Computed values

With r²SCAN, we obtain for NaSi13C12H9 [P1] a net magnetisation of 0.00 μB per formula unit.
Calculations on HgNiO2 [P63/mmc] with r²SCAN+rVV10 yield a net magnetic moment of 0.00 μB/formula unit.
Calculations on hexagonal BiNiV [#194] with HISS (remark: not the ground state) yield a total magnetic moment per formula unit of 3.02 μB.
Calculations on tetragonal CuNi2 [#139] with GGA-PBE (remark: other calculations of this phase find no net moment) yield a magnetic moment per formula unit of 0.93 μB.
With r²SCAN+rVV10, we obtain for rhombohedral S3Zr2 [#148] a magnetic moment of 0.00 μB per formula unit.
With r²SCAN, we obtain for cubic Ni16Si7V6 [#225] a net moment per formula unit of 3.50 μB.
With r²SCAN, we obtain for tetragonal Cr2Ni9Pd [#123] a magnetic moment of 4.39 μB per formula unit.
With r²SCAN, we obtain for Mo2Co3Ir3 [P-6m2] a magnetic moment of 3.65 μB/formula unit.